Computed values

trigonal Ca3Al3TaSi2O14 (P321), hole carriers by r2SCAN with spin–orbit coupling (remark: The holes are so heavy that they may hop rather than move in bands, which the calculation assumes) => S (900 K, doping 1e+18 cm⁻³) 849 μV K⁻¹, S (900 K, doping 1e+19 cm⁻³) 651 μV K⁻¹, S (900 K, doping 1e+20 cm⁻³) 452 μV K⁻¹, S (900 K, doping 1e+21 cm⁻³) 254 μV K⁻¹
hexagonal YMgTl (P-62m), hole carriers by r2SCAN with spin–orbit coupling (remark: The undoped crystal's own electrons and holes change the coefficient by 10 μV/K or more up to 10²⁰ per cm³ at 300 K, up to 10²⁰ at 600 K and up to 10²¹ at 900 K, and the second set's often at heavier doping and lower temperature too. Those values, of which some even have their sign reversed, hang on the overlap, and on giving electrons and holes the same relaxation time. r2SCAN can close a real gap. HSE06 gives these bands no gap) => S (900 K, doping 1e+18 cm⁻³) -26 μV K⁻¹, S (900 K, doping 1e+19 cm⁻³) -25 μV K⁻¹, S (900 K, doping 1e+20 cm⁻³) -16 μV K⁻¹, S (900 K, doping 1e+21 cm⁻³) 54 μV K⁻¹
orthorhombic Rb2Pt3S4 (Fmmm), hole carriers by r2SCAN with spin–orbit coupling => S (900 K, doping 1e+18 cm⁻³) 730 μV K⁻¹, S (900 K, doping 1e+19 cm⁻³) 535 μV K⁻¹, S (900 K, doping 1e+20 cm⁻³) 339 μV K⁻¹, S (900 K, doping 1e+21 cm⁻³) 155 μV K⁻¹
alpha-Bi(SeO3)Cl, hole carriers by HSE06 with spin–orbit coupling (remark: The holes are so heavy that they may hop rather than move in bands, which the calculation assumes) => S (900 K, doping 1e+18 cm⁻³) 815 μV K⁻¹, S (900 K, doping 1e+19 cm⁻³) 617 μV K⁻¹, S (900 K, doping 1e+20 cm⁻³) 418 μV K⁻¹, S (900 K, doping 1e+21 cm⁻³) 221 μV K⁻¹